* MnPd3O8 in R-3m: HSE unit-cell volume (hexagonal axes, Z = 3) 443.2 Å³
* TmNi2SbO6 in R3: r2SCAN+U conventional cell volume (hexagonal axes) 340.2 Å³, number of atoms in the cell 30
* ordered Sr0.75Ca0.25O in Pm-3m: GGA-PBEsol cell volume V (8 atoms) 129.4 Å³, volume per atom 16.17 Å³
* V5WN6 in P-62m: r²SCAN volume of the unit cell 105.9 Å³, number of atoms in the cell 12, volume per atom 8.822 Å³
* PmScSiO5 in P21/c: r²SCAN volume of the conventional unit cell (32 atoms) 428.2 Å³
* K6LiFe24S26Cl in Pmm2: r²SCAN volume of the conventional unit cell (58 atoms) 1148 Å³
* Hf2Ni8AsP3 in Amm2: r²SCAN unit-cell volume 340.9 Å³, number of formula units Z 2
* YV5Co3 in P-3m1: r²SCAN unit-cell volume (72 atoms) 996.5 Å³